First-principles data

SnLa3BaSe3 (Pm-3m)
functional: r2SCAN+rVV10
net moment per formula unit: 0.00 μB

BeCN2 (Cmc21)
functional: HSE06 hybrid DFT
magnetic moment per formula unit: 0.00 μB